* ScWC2 in R-3m: r2SCAN theoretical Eg 0.00 eV
* cubic ZnS(100) on stannite Ag₂ZnSnS₄(001): r²SCAN+rVV10 with HSE06 band edges barrier height for holes going from ZnS to Ag₂ZnSnS₄ 0.382 eV, barrier height for electrons going from Ag₂ZnSnS₄ to ZnS 2.46 eV
* As₃In₇P₄ in R3m, R3m ordering, 14% unlike pairs: r2SCAN average volume per atom 26.9 Å³/atom
* zirconium silicate in I4₁/amd, (V_{O}–V_{Si}) defect complex: r2SCAN (remark: v_O–v_Si can rearrange into a lower defect; v_Si can rearrange into a lower defect) association energy (V_{O}²⁺ + V_{Si}⁴⁻ → (V_{O}-V_{Si})²⁻, positive = bound) 5.67 eV, association energy (V_{O}⁺ + V_{Si}⁴⁻ → (V_{O}-V_{Si})³⁻, positive = bound) 3.51 eV